First-principles data

| Crystal | Symmetry | Method | Interlayer slip barrier per unit area [meV/Å^2] | Interlayer slip barrier (harder-to-shear interface if there are two) [meV/Å^2] |
|---|---|---|---|---|
| Dy3P2 | P-3m1 | rev-vdW-DF2 | 13.08 | 13.08 |